tetragonal RbGaTe2 (I-42d), (110)-oriented surface / r2SCAN+rVV10 / surface IE (semilocal DFT): 4.70 eV / surface electron affinity Eea calculated with a semilocal XC functional: 3.03 eV
trigonal NiVTcO7 (P-3), (0001)-oriented surface / r2SCAN+U+rVV10 / surface IE (semilocal DFT): 8.89 eV / surface electron affinity Eea calculated with a semilocal XC functional: 6.49 eV
Li6Nb5WOF35 (P1), (001) surface / r2SCAN+rVV10 (remark: from the mean of two unlike faces) / surface IE (semilocal DFT): 10.08 eV / surface electron affinity Eea calculated with a semilocal XC functional: 5.48 eV
CaFeTeO6 (C2), (001) surface / r2SCAN+rVV10 / surface IE (semilocal DFT): 4.42 eV / surface electron affinity Eea calculated with a semilocal XC functional: 3.58 eV
ZnGaTiN3 (Cc), (010) surface / r²SCAN / surface IE (semilocal DFT): 5.22 eV / surface electron affinity Eea calculated with a semilocal XC functional: 2.41 eV
orthorhombic Rb4NaLa2TaO8 (Cmce), (001)-oriented surface / r2SCAN+rVV10 / surface IE (semilocal DFT): 1.11 eV / surface electron affinity Eea calculated with a semilocal XC functional: -2.18 eV
wurtzite MgTe, (10-10)-oriented surface, atoms: as cut / r2SCAN+rVV10 / surface IE (semilocal DFT): 5.27 eV / surface electron affinity Eea calculated with a semilocal XC functional: 2.12 eV